Computed values

1. cubic TiCrMnAl (F-43m): optB86b-vdW+SOC magnetic moment per formula unit 3.84 μB
2. tetragonal FeNiPt2 (P4/mmm): PBEsol net magnetisation 4.74 μB per formula unit
3. monoclinic Ca2CrNbO6 (P21/c): r2SCAN net moment 0.00 μB/formula unit
4. MoRhCo2 (P3m1): r2SCAN+rVV10 (remark: another spin order may be lower) net moment per formula unit 3.65 μB
5. CoMn (Pm-3m): PBEsol total spin moment 3.98 μB/formula unit
6. orthorhombic Pb2SnF6 (Cmcm): r2SCAN+rVV10 net magnetic moment 0.00 μB/formula unit
7. trigonal Tl2Pd3PtTe6 (P-3m1): r2SCAN+rVV10 magnetic moment 0.00 μB per formula unit
8. Fe2NiZnN (Cmmm): r2SCAN total magnetic moment 0.00 μB/formula unit